formula & symmetry & theory & result \\
\hline
Ca2 Ge3 Pd4 Zn1 & P$\bar{4}$m2 & DFT-r2SCAN & volume of the conventional unit cell 186.7 Å³; number of formula units Z 1 \\
Co6 Mg1 Si6 & P6/mmm & DFT-r2SCAN & volume of the conventional unit cell (Z = 1) 151.0 Å³; volume per atom 11.61 Å³ \\
La2 Mg1 S3 & P$\bar{3}$m1 & r²SCAN+rVV10 & volume of the conventional unit cell 136.7 Å³; number of formula units Z 1 \\
Co1 Hg2 Nb2 O8 & C2/c & PBE+U & volume of the conventional unit cell 683.8 Å³; number of atoms in the cell 52 \\
Ag3Mn3VTe8 & R-3m & DFT-PBEsol & volume of the conventional unit cell (hexagonal axes) 1079 Å³; number of atoms in the cell 45 \\
Al10 Fe2 Nd1 & Cmcm & DFT-PBE & volume of the conventional unit cell 826.8 Å³; number of atoms in the cell 52; volume per atom 15.90 Å³ \\
Ca4 O5 Zn1 & I4/m & revPBE & volume of the conventional unit cell (20 atoms) 274.2 Å³; volume per atom 13.71 Å³ \\
O3 Si1 Zn1 & R3c & r²SCAN+D3(BJ)-ATM & volume of the conventional unit cell (hexagonal axes) 249.7 Å³; number of atoms in the cell 30 \\
Hf1 Ni1 Pb1 & F$\bar{4}$3m & r²SCAN+rVV10 & volume of the conventional unit cell (12 atoms) 231.1 Å³; volume per atom 19.26 Å³ \\
AlSiTe3 & C2/m & DFT (LDA) & volume of the conventional unit cell (20 atoms) 562.1 Å³ \\
Au1 Pt1 Sn4 & P4/mmm & DFT-HSE06 & volume of the conventional unit cell 143.5 Å³; number of atoms in the cell 6 \\
Cu1 O6 V2 & P$\bar{1}$ & DFT-r2SCAN & volume of the conventional unit cell (9 atoms) 110.4 Å³ \\
Ag1 Lu2 Pd1 & P4/mmm & BLYP+U & volume of the conventional unit cell (4 atoms) 90.54 Å³ \\
Al4Ga2NP2As3 & Cm & GFN1-xTB (tight binding) & volume of the conventional unit cell 487.3 Å³; number of formula units Z 2; volume per atom 20.31 Å³ \\
Ho1 Pd1 Sn1 & P$\bar{6}$2m & DFT-r2SCAN & volume of the conventional unit cell (9 atoms) 192.2 Å³ \\
Ge1 Ni4 Si1 & P$\bar{6}$m2 & MACE-MPA-0 (machine-learned potential) & volume of the conventional unit cell 68.59 Å³; number of formula units Z 1; volume per atom 11.43 Å³ \\
double perovskite LiNd$_2$IrO$_6$ & - & DFT-PBE & volume of the conventional unit cell (Z = 2) 247.0 Å³; volume per atom 12.35 Å³ \\
Ag2CuAl & I-4m2 & DFT-PBEsol & volume of the conventional unit cell (8 atoms) 118.5 Å³; volume per atom 14.81 Å³ \\
Cd6 S2 Se3 Te1 & P2 & Stillinger-Weber (force field) & volume of the conventional unit cell (12 atoms) 319.4 Å³ \\
Mo2 S1 Se1 Te2 & R3m & r²SCAN+rVV10 & volume of the conventional unit cell (hexagonal axes, 18 atoms) 398.4 Å³ \\
Al1 Hg3 Sn4 & Cmmm & DFT-PBEsol & volume of the conventional unit cell 383.7 Å³; number of formula units Z 2 \\
O6 Pb2 Sn1 Zr1 & P4/mmm & MACE-MPA-0 (machine-learned potential) & volume of the conventional unit cell (10 atoms) 144.3 Å³ \\
C1 Sn1 V2 & R$\bar{3}$m & DFT-PBEsol & volume of the conventional unit cell (hexagonal axes, 12 atoms) 160.5 Å³ \\
H1 N1 Zr1 & F$\bar{4}$3m & DFT-PBEsol & volume of the conventional unit cell (Z = 4) 123.1 Å³ \\